Computed values

| Crystal | Space group | System | measured | Theory | Remark | Net magnetic moment [μB per atom] |
|---|---|---|---|---|---|---|
| TiNi4Pd | F-43m | - | - | r²SCAN | - | 0.2 |
| Fe2ZnC | R-3m | - | - | r²SCAN | - | 0.0 |
| Bi2S3 | R-3m | - | - | r²SCAN+rVV10 | - | 0.0 |
| Fe2NiH | I4mm | - | - | r²SCAN | - | 1.5 |
| h-yttrium manganate | P63cm | - | YMnO3 (hexagonal, P63cm): saturation moment per atom 0.04 μB (in a saturating field, average per Mn over oxygen-deficient strained film on Al2O3 with coexisting ferromagnetic and antiferromagnetic regions, SQUID magnetometry) | revPBE+D3 | in its own antiferromagnetic order | 0.0 |
| Ag2CrS2F | P-3m1 | all spins aligned parallel | - | r²SCAN | - | 0.5 |
| La2GdO3 | P-3m1 | - | - | r²SCAN+rVV10 | - | 0.0 |
| YVO2(SeO3)2 | Aem2 | - | - | HSE06+D3 | - | 0.0 |
| ZnAl2SiN4 | Cmc21 | - | - | r²SCAN | - | 0.0 |
| GaAlTe3 | Cc | - | - | r²SCAN | - | 0.0 |
| Ba4Cu3O6Se | Im-3m | - | - | r²SCAN+U | - | 0.0 |
| Na2FeAlMo2O10 | P1 | - | - | r²SCAN+U | - | 0.0 |
| SrPt3Si | P4mm | - | - | GGA-PBEsol | - | 0.0 |
| AgMn7O12 | Im-3 | - | - | r²SCAN+U | - | 1.3 |
| La4Pd2O | I4/mmm | - | - | r²SCAN | - | 0.0 |
| LaPu2B6C3 | R-3m | - | - | LDA | not the ground state | 0.8 |